Simulation summary

formula; space group; functional; density of states at the Fermi level [per eV per atom]
In11Ni6Pr5; #65; DFT (r2SCAN); 0.36